Calculated properties

Calculations on CsNaPdH2 [I4mm] ((001) biaxial strain, ε_∥ = +1.5%, ε_⊥ = 0) with GGA-PBEsol (remark: doubtful) yield a direction-averaged optical dielectric constant of 7.858 and a n_avg (long-wavelength limit, mean over directions) of 2.803.
Calculations on BaAgBiS3 [P21/m] with GGA-PBEsol (remark: doubtful) yield a direction-averaged optical dielectric constant of 8.385, a lattice thermal conductivity (κ_xx + κ_yy + κ_zz)/3 at 300 K of 1.091 W/mK, an isotopically pure lattice thermal conductivity κ_pure at 300 K, averaged over x, y and z of 1.092 W/mK and a n_avg (long-wavelength limit, mean over directions) of 2.896.
With GGA-PBEsol, we obtain for Li4CuNBrCl [Imm2] (remark: doubtful) a direction-averaged optical dielectric constant of 4.666 and a n_avg (long-wavelength limit, mean over directions) of 2.160.
Calculations on Ti3Pt3Sn2Si [P3m1] with GGA-PBEsol (remark: doubtful) yield a direction-averaged optical dielectric constant of 19.57, a lattice thermal conductivity (κ_xx + κ_yy + κ_zz)/3 at 300 K of 13.13 W/mK, an in-plane (⊥ c) lattice thermal conductivity at 300 K of 13.90 W/mK, a c-axis lattice thermal conductivity at 300 K of 11.60 W/mK, an isotopically pure lattice thermal conductivity κ_pure at 300 K, averaged over x, y and z of 13.35 W/mK and a n_avg (long-wavelength limit, mean over directions) of 4.424.
Calculations on Rb3TaTeSePo2 [Cm] with GGA-PBEsol (remark: doubtful) yield a direction-averaged optical dielectric constant of 5.234 and a n_avg (long-wavelength limit, mean over directions) of 2.288.